Task: estimate the r2SCAN+U shifted to the HSE06 gap result for monoclinic AgNi(SO4)2 in No. 12.
Answer: RI (long-wavelength limit) 2.11, ion-clamped dielectric constant 4.45, index of refraction n for 589 nm light 2.05, birefringence in the long-wavelength limit 0.386, double refraction for 589 nm light 1.203 and lowest photon energy with direct absorption coefficient α_dir ≥ 1 μm⁻¹ 1.50 eV

Task: estimate the r2SCAN shifted to the HSE06 gap + spin-orbit coupling result for rhombohedral strontium bismuth aluminum oxide Sr6Bi2Al12O27 in No. 146.
Answer: RI (long-wavelength limit) 1.75, ion-clamped dielectric constant 3.07, index of refraction n for 589 nm light 1.78, birefringence in the long-wavelength limit 0.013, double refraction for 589 nm light 0.011 and V-number 34

Task: estimate the r2SCAN+rVV10 shifted to the HSE06 gap result for RaDyAgS3 in C2/m.
Answer: RI (long-wavelength limit) 2.42, ion-clamped dielectric constant 5.84, index of refraction n for 589 nm light 2.58, birefringence in the long-wavelength limit 0.025, double refraction for 589 nm light 0.082 and lowest photon energy with direct absorption coefficient α_dir ≥ 1 μm⁻¹ 2.65 eV

Task: estimate the r2SCAN shifted to the HSE06 gap result for triclinic Cs4CuGe2O7 in No. 2.
Answer: RI (long-wavelength limit) 1.65, ion-clamped dielectric constant 2.71, index of refraction n for 589 nm light 1.67, birefringence in the long-wavelength limit 0.061, double refraction for 589 nm light 0.069 and V-number 46